At the r2SCAN+U level, Cu$_3$Zn$_3$Te$_2$O$_{12}$ (I2$_1$3) shows a unit-cell volume of 882.4 Å³ and a number of formula units Z of 4. At the revPBE level, Sr$_3$Cu$_2$Sc$_2$O$_5$S$_2$ (I4/mmm) shows a conventional cell volume of 450.0 Å³, a number of formula units Z of 2 and a volume per atom of 16.07 Å³. At the r2SCAN level, CaGeP2 (I-42d) shows a volume of the conventional unit cell (Z = 4) of 369.0 Å³. At the PBEsol level, Ga$_3$AlPSb$_3$ (Cm) shows a conventional cell volume of 421.5 Å³, a number of atoms in the cell of 16 and a volume per atom of 26.34 Å³.